Computed values

Formula  Space group  System  Theory  Remark  Transition level above valence band (-2/-3) [eV]  Transition level below conduction band (-2/-3) [eV]
4H-SiC  P63mc  Al on Si's site next to a vacancy of Si  HSE06  Al_Si–v_Si can rearrange into a lower defect  2.70  0.44